Simulation summary

| crystal | symmetry | system | functional | remark | result | observed |
|---|---|---|---|---|---|---|
| gold diantimonide | Pa-3, No. 205 | - | r2SCAN+rVV10 | - | formation energy -0.06 eV/atom | formation enthalpy = -19.5 kJ/mol, or -0.0674 eV/atom (298 K) |
| MoIr2Pt | Ama2, No. 40 | - | DFT (r2SCAN) | - | average volume per atom 14.7 Å^3/atom | - |
| BaSrPtO3 | C2/m | (100) surface, 19.4 Å film | SCAN+rVV10 | - | valence band maximum below the vacuum level 2.29 eV | - |
| amorphous Nb2O5 | - | Ag on Nb's site, mean over sites | DFT (r2SCAN) | the same calculation in HSE06 failed its lab check; a learned potential made the glass | (0/-) level relative to the valence band maximum 1.09 eV; (-/2-) level relative to the valence band maximum 1.08 eV; (2-/3-) level relative to the valence band maximum 1.30 eV; (3-/4-) level relative to the valence band maximum 1.68 eV; (0/2-) level relative to the valence band maximum 1.09 eV; (-/3-) level relative to the valence band maximum 1.19 eV | - |
| KTlZn2F6 | Fm-3m | - | DFT (PBEsol) | - | m_e* 0.70 m_0 | - |
| MgCdPtO4 | Imma, No. 74 | - | DFT (r2SCAN) | - | mass per unit volume 7.723 g/cm3; mean NN distance 2.048 Å; unit cell dimension a 6.100 Å; b lattice parameter 6.312 Å; lattice parameter c 8.842 Å; mean bond length at the Cd site for 4-fold coordination 2.173 Å | - |
| YMn3B2 | P6/mmm | - | DFT (r2SCAN) | - | formation energy -0.32 eV/atom | - |
| WSi2N4 on BiITe | - | - | r2SCAN+rVV10 with HSE06 band edges | - | conduction band step from BiITe to WSi2N4 1.63 eV | - |
| LaAcCr2O8 | I-4m2, No. 119 | - | r2SCAN+U | - | V_zz(La) -2.24 ×10²¹ V/m²; asymmetry parameter η of the La EFG tensor 0.00; La quadrupolar coupling constant C_Q (absolute value) 11.2 MHz; La NQR frequency ν_NQR (highest line) 2.39 MHz; V_zz(Ac) -1.03 ×10²¹ V/m²; asymmetry parameter η of the Ac EFG tensor 0.00 | - |
| Ca3Ni8Pd | R-3m, No. 166 | - | DFT (r2SCAN) | metallic, and in good metals electrons carry most of the heat | Pugh ratio (K/G) 2.23; longitudinal acoustic velocity 5.28 km/s; transverse elastic wave velocity v_t 2.79 km/s; Debye sound velocity v_D 3.12 km/s; θ_D 380 K; minimal lattice thermal conductivity (k_min) 1.0 W/(m·K) | - |
| monoclinic wolframite-type copper(II) tungstate | P2/c, No. 13 | under biaxial strain of +1% in the (010) plane | DFT (PBEsol) | not the ground state | lowest ω_opt(Γ) (< 0 if imaginary) 96.80 cm⁻¹ | - |
| K4Hf5O12 | P-3m1, No. 164 | - | DFT (r2SCAN) | - | average QTAIM atomic volume of K 17.7 Å3; average QTAIM atomic volume of Hf 10.5 Å3; average QTAIM atomic volume of O 14.8 Å3 | - |
| NaNdSe2 | R-3m, No. 166 | holes | r2SCAN with spin–orbit coupling | - | Seebeck coefficient α for a doping density of 1e+18/cm³ at 900 K 711 μV/K; Seebeck coefficient α for a doping density of 1e+19/cm³ at 900 K 513 μV/K; Seebeck coefficient α for a doping density of 1e+20/cm³ at 900 K 317 μV/K; Seebeck coefficient α for a doping density of 1e+21/cm³ at 900 K 138 μV/K | - |
| HfCuSi | P63/mmc | - | hybrid DFT (HSE06) | - | average volume per atom 15.4 Å^3/atom | - |
| ordered Sr0.5Ca0.5AlSiN3 | P1, No. 1 | - | DFT (r2SCAN) | - | formation energy -1.49 eV/atom | - |
| monazite-type praseodymium orthovanadate | - | - | DFT (r2SCAN) | - | high-frequency dielectric constant ε_∞ (r2SCAN) 4.18 | - |